Simulation summary

K4NaAlS4 (space group I-4, tetragonal); DFT-PBE; cell volume V (20 atoms) 595.2 Å³; volume per atom 29.76 Å³
Na3FeAl9Si5 (space group P-62m, hexagonal); DFT-PBE; cell volume V (18 atoms) 316.6 Å³
cubic perovskite BaTiO3; DFT-PBEsol; cell volume V (5 atoms) 62.97 Å³
NiRh3Al8 (space group Pm-3m, cubic); DFT-PBEsol; cell volume V (12 atoms) 192.6 Å³; volume per atom 16.05 Å³